wurtzite BN was studied in AMSET (on r2SCAN's bands), where its mobility of electrons in the cell equals 2523.3 cm²/(V s) and its mobility of holes in the cell equals 698.1 cm²/(V s).